Calculated properties

SevenNet-l3i5 (machine-learned potential) gives neutral V_{Mg} (site 2 of 2) in MgS (space group Pmmn) (sulfur-rich, 72 atoms/cell) a formation energy of 1.41 eV. HSEsol predicts that Cu_{Ni} (site 2 of 3) in Pt₅Ni₇ (space group C2/m) (1/21 substitution) has a density of states within about 0.4 eV of the Fermi level of 0.303 states/eV per atom, a spin polarisation near the Fermi level of -24.90 %, a net spin moment of the cell of 24.36 μB and a largest spin moment on one atom of 1.196 μB. HSE predicts that the (110) face of Ag₂GeTe₂Se (space group Cmc2₁) (GeTeSe termination above Ag, from the bulk band edges) has a surface electron affinity of 4.87 eV. r²SCAN gives BaMn₂P₂ (space group I4/mmm) a mean phonon frequency (Ba) of 75 cm-1, a mean phonon frequency (Mn) of 183 cm-1 and a mean phonon frequency (P) of 248 cm-1. r²SCAN predicts that Mg₃PtN (space group Pm-3m) has an absorption of a small sphere in water (400 to 700 nm) of 15 μm²/μm³ and an absorption of a small sphere in water (700 to 1350 nm) of 14 μm²/μm³. r2SCAN with HSE06 band edges gives Mg_{Ga} in Sr₃GaN₃ (space group P6₃/m) (growth conditions giving the lowest defect formation energy) a formation energy with Fermi level at valence band top (charge +3) of 0.74 eV, a formation energy with Fermi level at valence band top (charge +2) of 1.26 eV, a formation energy with Fermi level at valence band top (charge +1) of 2.22 eV, a formation energy with Fermi level at valence band top (charge 0) of 1.71 eV and a formation energy with Fermi level at valence band top (charge -1) of 2.37 eV. r²SCAN gives the (010) surface of IrSb2 (space group P21/c) (ending in Sb over Ir, from the bulk band edges) a surface electron affinity of 4.49 eV. r²SCAN predicts that Zr₃NiIr₂Al₃ (space group P-62m) has a bulk modulus of 167 GPa. r2SCAN+rVV10 shifted to the HSE06 gap predicts that Cs₂NiFeS₄ (space group Fddd) has a calculated onset above band gap of 0.00 eV, an onset of direct absorption at 10 per μm of 1.65 eV, a direct absorption at 589 nm of 28 per μm and an efficiency of an ideal solar cell 0.5 μm thick by direct absorption of 29.9 %. r²SCAN gives Sc₂HfSi (space group P6₃/mmc) a calculated band gap of 0.00 eV. PET-OMat-S+D3(BJ) (machine-learned potential) predicts that Mg4ZnO5 (space group I4/mmm) has a lowest optical phonon at the zone centre (negative if imaginary) of 130.6 cm⁻¹, a mean lattice thermal conductivity at 300 K of 19.50 W/(m K), a lattice thermal conductivity across the c axis at 300 K of 22.20 W/(m K) and a mean lattice thermal conductivity at 300 K with a single isotope of each element of 20.41 W/(m K). r2SCAN+rVV10 predicts that K₃Y₃SnS₈ (space group R-3m) has an energy above hull of 25 meV/atom, a cohesive energy of 4.77 eV/atom, a density of 3.15 g/cm³ and a formation energy with spin-orbit coupling of -1.842 eV/atom. r2SCAN+U predicts that YAg₂CuF₈ (space group P-1) has a quadrupole coupling size (Cu) of 86.4 MHz and a highest NQR line (Cu) of 43.3 MHz. r2SCAN+rVV10 predicts that CsTl₂IF₂ (space group P2₁/m) has a field gradient Vzz (Cs) of 8.17 ×10²¹ V/m², a field gradient's asymmetry (Cs) of 0.81, a quadrupole coupling size (Cs) of 0.678 MHz, a highest NQR line (Cs) of 0.135 MHz, a field gradient Vzz (I) of 8.05 ×10²¹ V/m² and a field gradient's asymmetry (I) of 0.63. r2SCAN+U gives FeCr₂IrO₈ (space group Cmmm) a bulk modulus of 220 GPa. r²SCAN gives CaAgIn5 (space group P4/mmm) a resistivity times mean free path along worst axis of 14.6 ×10⁻¹⁶ Ω m².